First-principles data

FeB (space group Cmcm) was studied in CHGNet 0.3.0 (machine-learned potential), where its unit cell volume (8 atoms) equals 63.76 Å³ and its volume per atom equals 7.970 Å³.

Bi2Hf3PtZr3 (space group P-62m) was studied in r²SCAN, where its unit cell volume equals 201.2 Å³ and its number of atoms in the cell equals 9.

Nb3Ir2 (space group P4/mmm) was studied in PET-OMAD-S (machine-learned potential), where its unit cell volume (Z = 2) equals 160.8 Å³.

Within r2SCAN+rVV10, Ce6BiS12 (space group R-3) is found to have a volume of the conventional unit cell (hexagonal axes) of 1479 Å³ and a number of atoms in the cell of 57.

nickel monoboride (space group P63/mmc) was studied in r²SCAN, where its unit cell volume equals 33.60 Å³ and its number of atoms in the cell equals 4.

Hg2Mg2S3Se (space group R3m) was studied in r²SCAN, where its unit cell volume (hexagonal axes) equals 603.2 Å³ and its number of formula units Z equals 3.

Within HSE06+D3, CH6F6N3P (space group R-3m) is found to have a unit cell volume (hexagonal axes, 102 atoms) of 945.9 Å³.

Within r²SCAN, barium gallate (space group P21) is found to have a unit cell volume (28 atoms) of 442.1 Å³.